Computed values

Y3Pd7Au2 (R-3m) by r2SCAN meta-GGA -> DOS at E_F 0.41 per eV per atom
NiO6PbSi2 (C2/c) by r²SCAN+U -> formation energy relative to the convex hull 20 meV atom⁻¹, crystal density 5.92 g/cm3, DFT+SOC formation energy -2.360 eV atom⁻¹
amorphous Zr0.86Sc0.14O1.93 by r2SCAN meta-GGA (remark: a learned potential made the glass) -> static dielectric constant ε_0 23.251
AgB3BaS6 (Cc) by r2SCAN meta-GGA -> electric field gradient V_zz at Ag 5.03 ×10²¹ V/m², Ag quadrupolar asymmetry parameter η_Q 0.75, electric field gradient V_zz at Ba -3.97 ×10²¹ V/m², Ba quadrupolar asymmetry parameter η_Q 0.91, magnitude of e²qQ/h at the Ba site 22.7 MHz, highest nuclear quadrupole resonance frequency of barium 12.8 MHz
sodium copper oxide Na4CuO3 (Cc) by r²SCAN+U -> minimum copper–oxygen bond distance d_min 1.85 Å, minimum sodium–oxygen bond distance d_min 2.21 Å
K2CoPd2O6 (C2/m) by r²SCAN+U -> magnetic moment at the Co site 2.61 μ_B
gallium bromide GaBr2 (R3c) by r²SCAN+rVV10 -> V/N 31 A^3/atom
Ni2O8Te3 (C2/c) by r²SCAN+U -> average on-site force constant of Ni 187 N/m, average on-site force constant of Te 424 N/m, average on-site force constant of O 211 N/m